{"formula": "Tl2TeAt4", "sg": "I4/mmm", "xc": "r²SCAN+rVV10", "normalized first moment of the occupied Te 5p projected density of states about the VBM [eV]": -2.51, "At 6p electron count per atom (filled states)": 5.1, "normalized first moment of the occupied At 6p projected density of states about the VBM [eV]": -2.00}
{"formula": "ordered GaAs0.875P0.125", "sg": "F-43m, no. 216", "xc": "r2SCAN", "normalized first moment of the occupied As 4p projected density of states about the VBM [eV]": -3.04, "P 3p electron count per atom (filled states)": 3.7, "normalized first moment of the occupied P 3p projected density of states about the VBM [eV]": -3.38}
{"formula": "RbGe2Br5", "sg": "Cmcm, no. 63", "xc": "r²SCAN+rVV10", "normalized first moment of the occupied Br 4p projected density of states about the VBM [eV]": -2.57}
{"formula": "Cs3ScU2Te6", "sg": "C2/m, no. 12", "xc": "r²SCAN+rVV10", "normalized first moment of the occupied U 5f projected density of states about the VBM [eV]": -0.21, "Te 5s electron count per atom (filled states)": 1.7, "normalized first moment of the occupied Te 5s projected density of states about the VBM [eV]": -11.28, "Te 5p electron count per atom (filled states)": 4.8, "normalized first moment of the occupied Te 5p projected density of states about the VBM [eV]": -2.76}
{"formula": "TlScTe2", "sg": "P63/mmc", "xc": "r²SCAN+rVV10", "normalized first moment of the occupied Te 5s projected density of states about the VBM [eV]": -11.54, "Te 5p electron count per atom (filled states)": 4.6, "normalized first moment of the occupied Te 5p projected density of states about the VBM [eV]": -3.01}
{"formula": "CsLi2CeBr6", "sg": "R-3, no. 148", "xc": "r²SCAN+U", "normalized first moment of the occupied Br 4p projected density of states about the VBM [eV]": -2.37}
{"formula": "AcHS", "sg": "P63/mmc, no. 194", "xc": "r2SCAN", "normalized first moment of the occupied S 3p projected density of states about the VBM [eV]": -1.33}
{"formula": "RbLiNp2S4", "sg": "Cmcm", "xc": "r2SCAN", "normalized first moment of the occupied S 3p projected density of states about the VBM [eV]": -3.27}
{"formula": "LaAuSnTe3", "sg": "P21/m, no. 11", "xc": "r²SCAN+rVV10", "normalized first moment of the occupied Sn 5s projected density of states about the VBM [eV]": -5.95, "Sn 5p electron count per atom (filled states)": 1.9, "Te 5s electron count per atom (filled states)": 1.7, "normalized first moment of the occupied Te 5s projected density of states about the VBM [eV]": -11.35, "Te 5p electron count per atom (filled states)": 4.4, "normalized first moment of the occupied Te 5p projected density of states about the VBM [eV]": -2.72}
{"formula": "C16H11BrI2Te", "sg": "P-1, no. 2", "xc": "r²SCAN+rVV10", "normalized first moment of the occupied Te 5p projected density of states about the VBM [eV]": -4.08, "I 5p electron count per atom (filled states)": 5.4, "normalized first moment of the occupied I 5p projected density of states about the VBM [eV]": -0.99, "Br 4p electron count per atom (filled states)": 5.0, "normalized first moment of the occupied Br 4p projected density of states about the VBM [eV]": -3.09}
{"formula": "GaTi4Se4S4", "sg": "F-43m, no. 216", "xc": "r2SCAN", "normalized first moment of the occupied Se 4p projected density of states about the VBM [eV]": -3.23, "S 3p electron count per atom (filled states)": 4.5, "normalized first moment of the occupied S 3p projected density of states about the VBM [eV]": -3.59}
{"formula": "AsSAt", "sg": "P21/c, no. 14", "xc": "r²SCAN+rVV10", "normalized first moment of the occupied At 6p projected density of states about the VBM [eV]": -1.55}
{"formula": "LiCuGa2S4", "sg": "I-4, no. 82", "xc": "r2SCAN", "normalized first moment of the occupied S 3p projected density of states about the VBM [eV]": -3.39}
{"formula": "BaCaSnSb2", "sg": "Cmc21, no. 36", "xc": "r²SCAN+rVV10", "normalized first moment of the occupied Sb 5s projected density of states about the VBM [eV]": -8.61, "Sb 5p electron count per atom (filled states)": 4.3, "normalized first moment of the occupied Sb 5p projected density of states about the VBM [eV]": -1.65}
{"formula": "Tl3TmY2S6", "sg": "C2/m, no. 12", "xc": "r²SCAN+rVV10", "normalized first moment of the occupied S 3p projected density of states about the VBM [eV]": -2.63}
{"formula": "Rb2SnBr2Cl2", "sg": "I4/mmm, no. 139", "xc": "r²SCAN+rVV10", "normalized first moment of the occupied Br 4p projected density of states about the VBM [eV]": -2.94, "Cl 3p electron count per atom (filled states)": 5.5, "normalized first moment of the occupied Cl 3p projected density of states about the VBM [eV]": -4.35}
{"formula": "CaLaCuTeSe2", "sg": "Cmcm, no. 63", "xc": "r²SCAN+rVV10", "normalized first moment of the occupied Te 5s projected density of states about the VBM [eV]": -10.90, "Te 5p electron count per atom (filled states)": 4.9, "normalized first moment of the occupied Te 5p projected density of states about the VBM [eV]": -2.46, "Se 4p electron count per atom (filled states)": 4.9, "normalized first moment of the occupied Se 4p projected density of states about the VBM [eV]": -2.64}
{"formula": "Li2MnGeSe4", "sg": "Pmn21, no. 31", "xc": "r2SCAN", "normalized first moment of the occupied Se 4p projected density of states about the VBM [eV]": -1.96}
{"formula": "FrNpTe2", "sg": "P63/mmc", "xc": "r²SCAN+rVV10", "normalized first moment of the occupied Te 5p projected density of states about the VBM [eV]": -2.30}
{"formula": "Na2CdSnS4", "sg": "I-4, no. 82", "xc": "r²SCAN+rVV10", "normalized first moment of the occupied S 3p projected density of states about the VBM [eV]": -1.52}
{"formula": "In3AsSe3", "sg": "Pmn21", "xc": "r²SCAN+rVV10", "normalized first moment of the occupied As 4p projected density of states about the VBM [eV]": -2.85, "Se 4p electron count per atom (filled states)": 4.5, "normalized first moment of the occupied Se 4p projected density of states about the VBM [eV]": -2.59}
{"formula": "LiBaLaS3", "sg": "Pnma", "xc": "r2SCAN", "normalized first moment of the occupied S 3p projected density of states about the VBM [eV]": -1.45}
{"formula": "C19H16BrP", "sg": "P21, no. 4", "xc": "r²SCAN+rVV10", "normalized first moment of the occupied Br 4p projected density of states about the VBM [eV]": -3.03}
{"formula": "SrHgGeSe4", "sg": "Ama2, no. 40", "xc": "r²SCAN+rVV10", "normalized first moment of the occupied Se 4p projected density of states about the VBM [eV]": -2.19}